compound; symmetry; theory; result
Ba2HfF8; Pnma; r2SCAN shifted to the HSE06 gap; "refractive index along the a axis at 589 nm 1.57; refractive index along the b axis at 589 nm 1.58; index of refraction along c at a wavelength of 589 nm 1.58"
Ag2PbCdCl6; #148; r2SCAN shifted to the HSE06 gap+SOC; "refractive index at 589 nm (E ⊥ c) 2.02; index of refraction along c at a wavelength of 589 nm 2.05"
Tl2CdI2Cl2; #139; r2SCAN shifted to the HSE06 gap+SOC; "refractive index at 589 nm (E ⊥ c) 2.32; index of refraction along c at a wavelength of 589 nm 2.40"
C15H15FN2O3; P-1; r2SCAN+rVV10 shifted to the HSE06 gap; "index of refraction at 589 nm along a principal axis tilted 21° from b 1.63; n(589 nm) at 36° from c 1.74; n (λ = 589 nm, E at 49° to a) 1.85"
NH4La(C2O4)2; #14; r2SCAN+rVV10 shifted to the HSE06 gap; "n (λ = 589 nm, E at 29° to a) 1.60; refractive index along the b axis at 589 nm 1.68; n(589 nm) at 28° from c 1.80"
C2H2N8O3Pb; #15; r2SCAN+rVV10 shifted to the HSE06 gap; "refractive index along the b axis at 589 nm 1.71; n(589 nm) nearly ⊥ ab 2.15; n (λ = 589 nm, E at 4° to a) 2.19"
Ba2LuWO6; #166; r2SCAN+U shifted to the HSE06 gap; "refractive index at 589 nm (E ⊥ c) 2.00; index of refraction along c at a wavelength of 589 nm 2.03"
LiTl2SbO6; #146; r2SCAN shifted to the HSE06 gap; "refractive index at 589 nm (E ⊥ c) 2.36; index of refraction along c at a wavelength of 589 nm 2.25"
Ca3Al2N4; #52; r2SCAN shifted to the HSE06 gap; "refractive index along the a axis at 589 nm 2.27; refractive index along the b axis at 589 nm 2.25; index of refraction along c at a wavelength of 589 nm 2.23"
In4Se3S; Pmn21; r2SCAN+rVV10 shifted to the HSE06 gap; "refractive index along the a axis at 589 nm 3.57; refractive index along the b axis at 589 nm 3.25; index of refraction along c at a wavelength of 589 nm 2.96"